DFT results

gallium zirconium molybdenum nitride (GaZr$_2$MoN$_5$) (C2/m, no. 12) | DFT (r2SCAN) | cell volume: 437.0 Å³ | number of atoms in the cell: 36
cadmium zinc oxide (CdZnO$_2$) (P4$_1$2$_1$2, no. 92) | hybrid DFT (HSE06) | conventional cell volume: 232.3 Å³ | number of atoms in the cell: 16 | volume per atom: 14.52 Å³
barium strontium fluoride (BaSrF$_4$) (P4/mmm, no. 123) | SevenNet-0+D3(BJ) (machine-learned potential) | unit cell volume: 110.9 Å³ | number of formula units Z: 1
double perovskite Ba$_2$ZnMoO$_6$ | PET-OMAD-S+D3(BJ) (machine-learned potential) | volume of the conventional unit cell (Z = 4): 515.1 Å³
intermetallic Ti$_6$MnFe (I4/mmm, no. 139) | DFT (r2SCAN) | cell volume (Z = 2): 242.1 Å³
Ag$_5$FCl$_4$ (I4/mmm, no. 139) | DFT (r2SCAN) | volume of the unit cell (20 atoms): 426.3 Å³
titanium platinum carbide (Ti$_3$PtC) (Cmcm, no. 63) | DFT (r2SCAN) | unit cell volume (20 atoms): 282.4 Å³
intermetallic ZnAl$_7$ (R$\bar{3}$m, no. 166) | DFT (LDA) | cell volume (hexagonal axes): 372.6 Å³ | number of atoms in the cell: 24
CuFeScO4 (P2/m) | r²SCAN+U | unit cell volume (14 atoms): 158.3 Å³ | volume per atom: 11.31 Å³
strontium phosphide (Sr$_2$P) (Pnnm, no. 58) | PET-OMat-S (machine-learned potential) | unit-cell volume: 230.4 Å³ | number of formula units Z: 2
intermetallic Nb$_{14}$WPd (Cmmm, no. 65) | DFT (r2SCAN) | cell volume V: 563.8 Å³ | number of atoms in the cell: 32
lead germanide (PbGe$_3$) (P$\bar{4}$m2, no. 115) | r²SCAN+rVV10 | cell volume (4 atoms): 107.0 Å³
BaIBr (Pnma, no. 62) | PET-OMAD-S (machine-learned potential) | cell volume V (12 atoms): 431.1 Å³ | volume per atom: 35.92 Å³
intermetallic CrFe$_4$Ir$_4$ (I4/mmm, no. 139) | MACE-MPA-0 (machine-learned potential) | unit-cell volume: 237.0 Å³ | number of atoms in the cell: 18 | volume per atom: 13.17 Å³
iridium vanadium oxide (IrV$_3$O$_9$) (P6$_3$/mmc, no. 194) | r²SCAN+U | cell volume (26 atoms): 511.7 Å³
Ge7C (P-43m) | CHGNet 0.3.0 (machine-learned potential) | unit cell volume: 161.7 Å³ | number of formula units Z: 1
BiGa15N16 (Im-3m) | r²SCANh | cell volume: 627.2 Å³ | number of atoms in the cell: 64 | volume per atom: 9.800 Å³
bcc SF6 (Im-3m) | DFT (LDA) (remark: doubtful: the pseudopotential, basis or grid may have caused an error) | cell volume (Z = 2): 173.2 Å³
Ge$_5$S$_2$Se$_4$Te$_4$ (P3m1, no. 156) | r²SCAN+D3(BJ) | conventional cell volume: 362.9 Å³ | number of atoms in the cell: 15
chalcopyrite MgSiP$_2$ | PET-MAD-S 1.6 (machine-learned potential) | volume of the conventional unit cell (16 atoms): 335.6 Å³
delta-WN (P-6m2) | DFT (r2SCAN) | cell volume V: 20.36 Å³ | number of atoms in the cell: 2
PbGeSi$_{10}$ (P1, no. 1) | DFT-PBEsol | cell volume (Z = 1): 258.2 Å³
Zr4Ta4SiGe3 (Amm2) | MACE-MPA-0 (machine-learned potential) | cell volume (24 atoms): 448.1 Å³
calcium aluminum oxide (Ca$_2$Al$_2$O$_5$) (Immm, no. 71) | DFT-PBEsol | unit cell volume (Z = 2): 312.7 Å³
calcium niobium oxide (Ca$_3$Nb$_2$O$_8$) (C2/m, no. 12) | PET-OMat-S (machine-learned potential) | unit cell volume (Z = 2): 396.7 Å³
wurtzite-derived MnGeN$_2$ | DFT (r2SCAN) | conventional cell volume: 189.4 Å³ | number of atoms in the cell: 16
Cu$_2$GeSSe$_2$ (Imm2, no. 44) | DFT-PBEsol | conventional cell volume: 240.7 Å³ | number of formula units Z: 2
gallium aluminum arsenide (Ga$_3$AlAs$_4$) (P3m1, no. 156) | DFT (LDA) | volume of the conventional unit cell: 177.4 Å³ | number of formula units Z: 1 | volume per atom: 22.18 Å³
SrRh2Ge2 (I4/mmm) | DFT (r2SCAN) | conventional cell volume: 190.8 Å³ | number of atoms in the cell: 10
zirconium nickel phosphide (ZrNiP) (Pnma, no. 62) | DFT (r2SCAN) | volume of the unit cell: 169.1 Å³ | number of formula units Z: 4
sodium zirconium arsenide (Na$_2$ZrAs$_2$) (P$\bar{3}$m1, no. 164) | TPSS | cell volume V (5 atoms): 117.5 Å³
Na2AgTlCl6 (R3) | hybrid DFT (HSE06) | unit cell volume (hexagonal axes, 30 atoms): 772.7 Å³